* iron vanadium oxide Fe2V3O8 in No. 36: r2SCAN+U theoretical density 4.74 g/cm³
* film of orthorhombic RuB2(100) on cubic ZrO2(111): r2SCAN+rVV10 (remark: this method failed a lab check: work of separation) work of separation 1.38 J/m2
* Au2MnAl intermetallic in No. 225: r2SCAN total magnetic moment per atom 1.03 Bohr magnetons per atom [observed: saturation moment per atom 0.775 μB]
* strontium calcium antimonide Sr5CaSb4 in No. 12: r2SCAN+rVV10 average QTAIM charge of Sr 1.37 e, average QTAIM charge of Ca 1.40 e, average QTAIM charge of Sb -2.06 e
* ZrPd2Zn3 intermetallic in No. 191: r2SCAN absorption cross section per particle volume (C_abs/V) for a small sphere immersed in water, 400 to 700 nm 18 μm²/μm³, absorption cross section per particle volume (C_abs/V) for a small sphere immersed in water, 700 to 1350 nm 5.5 μm²/μm³
* HfIr2Al3 intermetallic in No. 26: r2SCAN Hf 5d PDOS at EF (states/eV/Hf atom) 0.51, Ir 5d PDOS at EF (states/eV/Ir atom) 0.24, Al 3p PDOS at EF (states/eV/Al atom) 0.24
* La3Au intermetallic in No. 62: r2SCAN net magnetization 0.045 T, Fermi-level spin polarization 10 %
* terbium cobalt boride TbCo4B in No. 191: Meep, on r2SCAN wire-grid PER at 248 nm 23.5 dB, TM transmittance of the wire-grid polarizer at 248 nm 44 %
* barium scandium gallium sulfide Ba2ScGaS5 in No. 36: r2SCAN+rVV10 shifted to the HSE06 gap a-axis refractive index at 589 nm 2.49, index of refraction along b at a wavelength of 589 nm 2.42, refractive index nc at 589 nm 2.42
* Cd7ZnS5Se3 in P3m1, I substituting for Se (site 1 of 3), 1 in 9: HSE06 (remark: doubtful) computed largest spacing between adjacent energy levels near the Fermi level 1.249 eV
* AgCrO2F2 in P21/m: r2SCAN+U frequency of the highest phonon mode 845 cm⁻¹, centroid of the phonon DOS 304 cm⁻¹, TD derived from the average phonon frequency 584 K, max. phononic bandgap width 63 cm⁻¹, zero-point energy 56.6 meV per atom, constant-volume specific heat (Cv, 298 K) 0.529 J/(g K)
* In2CN2O2 in No. 194: SevenNet-l3i5 (machine-learned potential) bulk modulus B 108 GPa